Simulation summary

compound  space group  case  theory  remark  result  experiment
CuPt6W  P4/mmm, no. 123  -  r2SCAN  -  worst-axis resistivity scaling figure of merit ρ0 × λ 16.9 ×10⁻¹⁶ Ω m²  -
Zn2AuRu  P4/mmm, no. 123  -  HSE06  -  single-crystal elastic constant C13 134.1 GPa; single-crystal elastic constant C33 216.2 GPa; single-crystal elastic constant C44 103.3 GPa; Hill-averaged Poisson ratio 0.296; longitudinal wave speed cL in a polycrystal 4.695 km s⁻¹; polycrystalline transverse sound velocity 2.526 km s⁻¹  -
MgF2  Pa-3  at 300 K  r2SCAN  -  third- to second-order force ratio F3/F2 in percent at classical thermal displacements 17; percentage of the inverse lifetime of heat-carrying phonons due to four-phonon collisions 6; percentage of lattice thermal conductivity from wave-like tunnelling 9  -
SrFe2Se6  P-31m  at 1 GPa  vdW-DF2  doubtful: the cells may differ in a second way, such as a distortion that only some of them made, so their differences needn't come from the stated change  total magnetic moment per atom 0.37 Bohr magnetons per atom  -
Sr2RhSi3  Fmmm  -  r2SCAN  -  shortest Rh–Si distance 2.33 Å; shortest Sr–Si distance 3.31 Å  -
Sn2Ni2NbLa  Pmn2_1, no. 31  -  HSE06  -  calculated bandgap energy 0.38 eV  -
Al3InN4  Cm, no. 8  N-on-Al antisite defect, site 2a at 0.5 0 0.5, in equilibrium with the phases into which the crystal would decompose  r²SCAN with HSE06 band edges  further charges may be stable  formation energy in the +2 charge state with the Fermi level at the valence band maximum 3.91 eV; formation energy in the +1 charge state with the Fermi level at the valence band maximum 4.64 eV; formation energy in the 0 charge state with the Fermi level at the valence band maximum 6.38 eV; formation energy in the -1 charge state with the Fermi level at the valence band maximum 8.52 eV; formation energy in the -2 charge state with the Fermi level at the valence band maximum 12.23 eV  -
Cu2La2O5  Pnma, no. 62  -  r²SCAN+U  -  crystallographic density Dx 5.53 g/cm^3; energy relative to the most stable decomposition products 47 meV atom⁻¹  -
monoclinic Pt3Si  -  -  r2SCAN  -  elastic shear modulus 63.1 GPa; E 173 GPa; Poisson's ratio 0.37; crystallographic density Dx 17.1 g/cm^3; bulk modulus −V(∂P/∂V) 217 GPa; universal anisotropy index (5G_V/GR + KV/KR − 6) 0.35  density 17.56 g/cm³ (α, low-temperature, GePt3 type)
PoGa2S4  I4/m, no. 87  +1.2% biaxial strain in the (001) plane  r²SCAN+rVV10  -  calculated direct band gap 2.364 eV  -
Al5Sb3Te3  Pmm2, no. 25  neutral missing Al atom  r²SCAN+rVV10  unsure  vacancy-induced Δμ_tot 0.00 μB  -
Au2Ag2Ba  I4/mmm, no. 139  -  r2SCAN  -  width of the energy range where the principal components of Re ε differ in sign 0.00 eV; mean ε2 over 800–2500 nm (interband only, no Drude term) 34  -
In4PdCa  Pmma, no. 51  -  r2SCAN  -  density of states at the Fermi level 0.35 per eV per atom  -
Cd4Te3Se  R3m, no. 160  -  HSE06  -  calculated bandgap energy 1.19 eV  -
InB3Sb2As2  Amm2  -  r2SCAN  -  DOS near EF (about ±0.2 eV) 0.167 states/eV per atom  -
Mg2Cu3SbO6  R-3c, no. 167  electrons in the conduction band  r²SCAN + SOC  -  Seebeck coefficient S at T = 600 K and doping concentration 1e+18 cm⁻³ -533 μV/K; Seebeck coefficient S at T = 600 K and doping concentration 1e+19 cm⁻³ -337 μV/K; Seebeck coefficient S at T = 600 K and doping concentration 1e+20 cm⁻³ -156 μV/K; Seebeck coefficient S at T = 600 K and doping concentration 1e+21 cm⁻³ -38 μV/K  -
CuSc4C2Sb  P-6m2, no. 187  -  r2SCAN  -  R at λ = 450 nm 50 %; R at λ = 550 nm 49 %; R at λ = 633 nm 48 %; R at λ = 650 nm 47 %  -
Ag3Sb4Te8  C2/m, no. 12  -  r²SCAN+rVV10  -  normalized first moment of the occupied Te 5s projected density of states about EF -11.23 eV; number of 5p electrons per tellurium atom in filled states 4.4; normalized first moment of the occupied Te 5p projected density of states about EF -2.80 eV  -
AlRhNiMg  F-43m, no. 216  -  r2SCAN  -  real part of the dielectric function at 633 nm -4.7; dielectric loss factor ε″ at 633 nm wavelength 15  -
AlB3P3As  Pm  -  optB88-vdW  -  atomic volume 14.5 Å³/atom  -
MgTi2O5  Cmc21  electrons  r²SCAN + SOC  -  (PF/τ)_max (300 K) 13 ×10¹⁰ W/(m K² s); (PF/τ)_max (600 K) 25 ×10¹⁰ W/(m K² s); (PF/τ)_max (900 K) 31 ×10¹⁰ W/(m K² s)  -
GaPd3La2As4  P-4m2, no. 115  -  r2SCAN  -  calculated bandgap energy 0.00 eV  -
Ni3TaMg2Sb3  Cc, no. 9  -  r2SCAN  -  average QTAIM charge of Mg 1.62 e; average QTAIM charge of Ta 1.30 e; average QTAIM charge of Ni -0.89 e; average QTAIM charge of Sb -0.62 e  -
Tl3PaV2Se6  C2/m  -  r²SCAN+rVV10  -  calculated bandgap energy 0.61 eV  -
Al3Pr2Ge4  Cmce, no. 64  -  r2SCAN  -  average QTAIM charge of Pr 1.44 e; average QTAIM charge of Al 1.35 e; average QTAIM charge of Ge -1.74 e  -
AlF3 (aluminum fluoride)  Cmmm, no. 65  -  r²SCAN + SOC  -  SOC-induced valence-band spin splitting 0.00 meV; spin-splitting coefficient αVB 0.00 eV Å; spin splitting of the conduction band 0.00 meV; k-linear conduction-band spin-splitting coefficient 0.00 eV Å  -
Pt4FeMn3  P2/m, no. 10  -  r2SCAN  doubtful: it includes the strain energy of another functional's geometry  E_form -0.54 eV per atom  -
Ba2InO3F  P4/nmm  F vacancy  r²SCAN with HSE06 band edges  further charges may be stable  emission FWHM at 300 K for hole capture in charge state 0 0.56 eV  -
KCaGeBr5  C2/c  -  r²SCAN+rVV10  -  ΔE(VB1–VB2) 0.14 eV  -
MoZrP  Pnma, no. 62  -  r2SCAN  -  mean ε2 over 800–2500 nm (interband only, no Drude term) 42  -
Ti2Ru  Cmcm  -  PBEsol  doubtful  isotropically averaged Drude plasma energy 4.220 eV  -
PtLa4PSe2  P2/m, no. 10  -  r²SCAN+rVV10  -  real part of the dielectric function at 633 nm 3.4; dielectric loss factor ε″ at 633 nm wavelength 3.3  -